First-principles data

Task: estimate the MS2 result for HfGeO₄ (Cmmm, orthorhombic).
Answer: cell volume V (Z = 2) 131.8 Å³ and volume per atom 10.98 Å³

Q: What does r²SCANh give for Cs₂PbF₆ (Fm3̄m, cubic)?
A: The volume of the conventional unit cell is 788.8 Å³ and the number of formula units Z is 4.

Q: What does SevenNet-l3i5 (machine-learned potential) give for HfNbO4 (I-4m2)?
A: The conventional cell volume is 167.8 Å³, the number of atoms in the cell is 12 and the volume per atom is 13.98 Å³.

Q: What does GFN1-xTB (tight binding) give for AlGa₅N₆ (P31m, trigonal)?
A: The cell volume V (12 atoms) is 154.2 Å³.

Task: estimate the r2SCAN result for Li9Zr2N6 (C2).
Answer: unit-cell volume (34 atoms) 376.4 Å³

Q: What does r2SCAN give for YMg₂Ga (P4/mmm, tetragonal)?
A: The unit-cell volume (4 atoms) is 89.28 Å³ and the volume per atom is 22.32 Å³.

Task: estimate the PET-OMAD-S (machine-learned potential) result for HfNb2Ga2 (P4/mbm).
Answer: conventional cell volume (10 atoms) 170.9 Å³

Q: What does PBEsol give for Ta₂Ru₃VN₆ (P6̄m2, hexagonal)?
A: The volume of the conventional unit cell is 120.6 Å³, the number of atoms in the cell is 12 and the volume per atom is 10.05 Å³.

Task: estimate the HSE06 result for NaAlI₄ (I4̄, tetragonal).
Answer: unit cell volume (12 atoms) 600.1 Å³ and volume per atom 50.01 Å³

Q: What does MACE-MPA-0+D3(BJ) (machine-learned potential) give for TiSiC2 (P3m1)?
A: The cell volume is 93.23 Å³ and the number of formula units Z is 2.

Task: estimate the RPBE+D3 result for LiSnP (P4/nmm, tetragonal).
Answer: conventional cell volume (Z = 2) 132.8 Å³

Q: What does EAM (force field) give for Co₂Cu₂Al (I4/mmm, tetragonal)?
A: The unit cell volume is 124.2 Å³ and the number of atoms in the cell is 10.

Task: estimate the r2SCAN result for FrAuSn₂ (Cmcm, orthorhombic).
Answer: cell volume V (Z = 4) 548.0 Å³

Task: estimate the CHGNet 0.3.0 (machine-learned potential) result for zinc-blende MgTe.
Answer: unit cell volume (Z = 4) 275.5 Å³ and volume per atom 34.44 Å³

Q: What does r2SCAN give for YCrN2 (Pnma)?
A: The unit-cell volume (Z = 4) is 184.3 Å³.

Task: estimate the r2SCAN result for Al₂SiCN₂ (Imm2, orthorhombic).
Answer: cell volume V (Z = 2) 124.9 Å³ and volume per atom 10.41 Å³